Computed values

Compound, Symmetry, Functional, Electron DOS mass mde [m0], Effective DOS Nc (T = 300 K) [per cm³], Energy difference between the first and second conduction bands [eV], Effective mass of holes [m0], Density-of-states mass md* for holes [m0], NV (300 K) [per cm³]
monoclinic C14H11NO3, P21, r2SCAN+rVV10, 12, 1.1e+21, 0.09, 11, 7.9, 5.6e+20